{"formula": "CaYPt4", "sg": "F-43m", "xc": "r2SCAN meta-GGA", "11 component of the elastic stiffness tensor in Voigt notation [GPa]": 231, "12 component of the elastic stiffness tensor in Voigt notation [GPa]": 131, "44 component of the elastic stiffness tensor in Voigt notation [GPa]": 83.0}
{"formula": "MgZn2As2", "sg": "Ibca", "xc": "HSE06 hybrid DFT", "calculated energy band gap [eV]": 0.59}
{"formula": "LaCuHf2N4", "sg": "Cmcm", "xc": "r2SCAN meta-GGA", "bulk modulus B [GPa]": 204}
{"formula": "HfZrCN", "sg": "P-6m2", "case": "2/2 SL", "xc": "vdW-DF", "density of states within about 0.4 eV of the Fermi energy [states/eV per atom]": 0.292}